At the GGA-PBEsol level, rhombohedral Sn7Sb2Te2 (R-3m) shows a unit-cell volume (hexagonal axes, 99 atoms) of 2991 Å³ and a volume per atom of 30.21 Å³.

At the MS-B86bl level, tetragonal Fe2GaSi (P4/mmm) shows a unit-cell volume of 43.81 Å³ and a number of atoms in the cell of 4.

At the r²SCAN level, triclinic ZnAl2SeTe3 (P1) shows a unit-cell volume of 205.4 Å³, a number of atoms in the cell of 7 and a volume per atom of 29.35 Å³.

At the r²SCAN level, orthorhombic V2AgAl (Pmma) shows a unit-cell volume (Z = 20) of 1205 Å³.

According to r²SCAN, tetragonal calcium thioaluminate (I422) has a unit-cell volume (Z = 2) of 308.3 Å³ and a volume per atom of 22.02 Å³.

According to PET-OMAD-S (machine-learned potential), PbCd4S3Se2 (I4mm) has a unit-cell volume of 442.9 Å³ and a number of formula units Z of 2.

According to rMS-RPBEl, BaCaCu4Si4 (Cmmm) has a unit-cell volume of 352.1 Å³ and a number of formula units Z of 2.

According to HSE, tetragonal CaZnSi2As4 (I-4) has a unit-cell volume (Z = 2) of 386.4 Å³.

According to SCAN, cubic IrAl3 (Pm-3n) has a unit-cell volume of 112.9 Å³, a number of atoms in the cell of 8 and a volume per atom of 14.11 Å³.

At the GGA-PBE level, CrHSeS (I41md) shows a unit-cell volume (32 atoms) of 569.9 Å³.

At the GGA-PBEsol level, rhombohedral Sc3GaAlN5 (R3m) shows a unit-cell volume (hexagonal axes) of 385.9 Å³, a number of formula units Z of 3 and a volume per atom of 12.86 Å³.

According to r²SCAN, rhombohedral Sr8Ti7SiO24 (R-3) has a unit-cell volume (hexagonal axes) of 1398 Å³ and a number of atoms in the cell of 120.

At the PET-OMat-S (machine-learned potential) level, K2HfF6 (Fm-3m) shows a unit-cell volume of 668.4 Å³ and a number of atoms in the cell of 36.

At the r²SCAN level, Y3GaC (Pm-3m) shows a unit-cell volume of 114.4 Å³ and a number of atoms in the cell of 5.

According to HSE, tetragonal BaMgAg2Al (I-4m2) has a unit-cell volume of 255.8 Å³ and a number of atoms in the cell of 10.

According to r²SCAN+rVV10, cubic Rb3SbTe4 (I-43m) has a unit-cell volume (16 atoms) of 660.2 Å³.

At the r²SCAN level, monoclinic Ta2CuB2 (P2/c) shows a unit-cell volume of 911.2 Å³ and a number of formula units Z of 16.

At the SevenNet-0 (machine-learned potential) level, tetragonal AgCuIn4 (I422) shows a unit-cell volume of 263.8 Å³, a number of formula units Z of 2 and a volume per atom of 21.99 Å³.

According to PET-OMAD-S (machine-learned potential), monoclinic Sn6Se5 (C2/m) has a unit-cell volume (Z = 2) of 574.9 Å³.

At the r²SCAN level, YAg2SbSe4 (P2/m) shows a unit-cell volume of 192.1 Å³ and a number of formula units Z of 1.

At the MACE-MPA-0 (machine-learned potential) level, monoclinic SiGe (Pm) shows a unit-cell volume of 173.6 Å³ and a number of formula units Z of 4.

According to PET-MAD-S 1.6 (machine-learned potential), trigonal yttrium oxyselenide (P-3m1) has a unit-cell volume of 86.68 Å³ and a number of formula units Z of 1.

According to GGA-PBEsol, orthorhombic MgZn3Se3Te (Pmm2) has a unit-cell volume of 197.2 Å³ and a number of formula units Z of 1.

According to r²SCAN+rVV10, orthorhombic In3As2P (Cmc2_1) has a unit-cell volume of 652.8 Å³ and a number of formula units Z of 4.